Simulation summary

Compound, Symmetry, Functional, Energy above the ground-state hull [meV per atom], Cohesive energy [eV atom⁻¹], Fermi-level density of states [per eV per atom], Sommerfeld parameter γ from the bare DOS at EF [mJ/(mol K²)], Crystallographic density Dx [g/cm³], Formation energy E_f calculated with spin–orbit coupling (SOC) [eV atom⁻¹]
trigonal PtSeTe, P3m1, r2SCAN+rVV10, 14, 4.20, 0.30, 2.10, 9.82, -0.402